DFT results

When Zr2Ni2Ga (Immm) is calculated with r²SCAN, the Zr 4d contribution to N(E_F) in states per eV per Zr atom is 0.91, the Ni 3d contribution to N(E_F) in states per eV per Ni atom is 0.47, the Ga 4s contribution to N(E_F) in states per eV per Ga atom is 0.018 and the Ga 4p contribution to N(E_F) in states per eV per Ga atom is 0.49.

We ran r²SCAN on HfTi3C2S2 (P3m1) and found that its Hf 5d contribution to N(E_F) in states per eV per Hf atom is 0.20, its Ti 3d contribution to N(E_F) in states per eV per Ti atom is 0.42, its C 2p contribution to N(E_F) in states per eV per C atom is 0.024 and its S 3p contribution to N(E_F) in states per eV per S atom is 0.027.

When LaRhCuAl5 (Imm2) is calculated with r²SCAN, the La 5d contribution to N(E_F) in states per eV per La atom is 0.53, the La 4f contribution to N(E_F) in states per eV per La atom is 0.091, the Rh 4d contribution to N(E_F) in states per eV per Rh atom is 0.34, the Cu 3d contribution to N(E_F) in states per eV per Cu atom is 0.080 and the Al 3p contribution to N(E_F) in states per eV per Al atom is 0.23.

We ran r²SCAN on Ba5Ca4 (I4/mmm) and found that its Ba 5d contribution to N(E_F) in states per eV per Ba atom is 1.07 and its Ca 3d contribution to N(E_F) in states per eV per Ca atom is 0.55.